Computed values

* CsK4F5 in C2/m: r²SCAN average distance from K to its 6 nearest neighbors 2.697 Å